DFT results

According to r²SCAN, LaRu4Sb12 in Im-3, no. 204 has an incompressibility of 104 GPa. In the lab, it shows a bulk modulus of 98 GPa (filled skutterudite).
At the r²SCAN level, ZnCrO4 in P21/c shows a hydrostatic pressure coefficient of the energy gap of -34.2 meV/GPa, a calculated band gap volume deformation potential of 1.26 eV, a calculated derivative of the smallest direct gap with respect to ln V of 1.47 eV and a K of 36.8 GPa.
According to r²SCAN, NdGa2Al2 in I4/mmm has a neodymium 5d occupation number per atom of 2.3, a band center ε_5d − EF of occupied Nd states of -2.47 eV, a gallium 4s occupation number per atom of 1.0, a band center ε_4s − EF of occupied Ga states of -7.18 eV, a gallium 4p occupation number per atom of 2.3 and a band center ε_4p − EF of occupied Ga states of -3.54 eV.
At the r²SCAN level, NiPt12Cu6 in R-3, no. 148 shows a resistivity–mean free path product along the worst axis of 18.5 ×10⁻¹⁶ Ω m² and a spin polarization of the current of 1 %.
According to r²SCAN, Ni2Pt3Ge in Cmmm, no. 65 has a germanium 4p occupation number per atom of 2.8 and a band center ε_4p − EF of occupied Ge states of -5.32 eV.
At the r²SCAN level, Sc8As3PTe4 in R-3m, no. 166 shows a g(EF) of 0.47 per eV per atom.
According to PET-MAD-S 1.6 (machine-learned potential), MAX-phase Ti2GaN has an atomic volume of 12.9 A^3/atom.
At the PBEsol level, Sn2Ge5C in Cmm2, no. 35 (biaxially strained by +1.6% in the (100) plane, cell otherwise fixed) shows a calculated energy band gap of 0.00 eV.
According to r2SCAN+U, K6CoF8 in R-3m, no. 166 has a mean atoms-in-molecules (AIM) charge on K of 0.88 e, a mean atoms-in-molecules (AIM) charge on Co of 1.52 e and a mean atoms-in-molecules (AIM) charge on F of -0.85 e.
According to r²SCAN, Ta5Nb4Rh2 in C2/m, no. 12 has an incompressibility of 211 GPa.
At the r2SCAN+rVV10 level, amorphous Ge16Se50Te34 (remark: a learned potential made the glass; its conductivities tend to be high) shows a minimum thermal conductivity at 300 K (Cahill-Pohl model) of 0.24 W/(m·K), a high-T Cahill-Watson-Pohl minimum thermal conductivity of 0.24 W/(m·K), a speed of sound (longitudinal) of 2.12 km s⁻¹ and a vT of 1.16 km s⁻¹.
At the r²SCAN level, Mo3W3Si2 in R32 (-1% biaxial strain in the (0001) plane) shows a calculated energy band gap of 0.00 eV.
According to r2SCAN-L, Pt2Ni2CuRu3 in I4mm, no. 107 (remark: doubtful: it includes the strain energy of another functional's geometry) has an alloy formation enthalpy from the P4mm parent compounds PtNiCu2 and PtNiRu2 of 108.4 meV atom⁻¹.
At the PBEsol level, Be2Si2PBi3 in C2, no. 5 shows a lowest q = 0 optical phonon frequency ν_opt (minus sign if imaginary) of 58.41 cm⁻¹.
According to r2SCAN with HSE06 band edges, a substitutional phosphorus impurity at the nitrogen site in α-trigermanium tetranitride (6c lattice site at (0.0, 0.68, 0.04) in reduced coordinates) (remark: further charges may be stable) has a charge-state transition level (+2/0) referenced to the VBM of 0.67 eV and a charge-state transition level (+2/0) under the CBM of 3.12 eV.
According to r2SCANh, chalcopyrite-type CuPN2 has a calculated Eg (direct) of 3.31 eV, a mass density of 5.34 g/cm³ and an energy relative to the most stable decomposition products of -18 meV atom⁻¹.
At the r²SCAN level, FeCoAs4 in P2/m, no. 10 shows a relative change in magnetic moment per unit volumetric strain, (dM/M)/(dV/V) of 2.75 and a K of 131 GPa.
At the r²SCAN level, β-beryllium monoxide (biaxially strained by +2.4% in the (100) plane, cell otherwise fixed) shows a mean nearest-neighbour (NN) spacing of 1.645 angstrom, a minimum first-shell distance around O of 1.645 angstrom and a largest O–ligand distance in the first coordination shell of 1.707 angstrom.
At the r²SCAN level, HfZr3Al8 in R3m shows an incompressibility of 123 GPa.
According to LDA (VWN), antimonyl bromide in P4/nmm, no. 129 ((001) biaxial strain, ε = +1.5%) has an average electron effective mass of 0.34 m_e.
At the r2SCAN+rVV10 level, La2ZnO4 in I4/mmm, no. 139 shows an atomic volume of 14.5 A^3/atom.
At the r2SCAN+rVV10 level, InGa2PaCl8 in P2/m, no. 10 shows an atomic volume of 30.9 A^3/atom.
According to HSE06, Tl3LaCe2Se6 in C2/m has a calculated Eg (direct) of 2.56 eV.
According to r2SCAN+rVV10, CuCoMnTe3 in P2_1/m, no. 11 has a calculated energy band gap of 0.00 eV.